[r²SCAN] CuRh5Sc2Si2 (P4/mbm): cell volume (20 atoms) = 294.2 Å³, volume per atom = 14.71 Å³
[GGA-PBE] MoNbAs2 (P21/m): volume of the conventional unit cell = 138.2 Å³, number of atoms in the cell = 8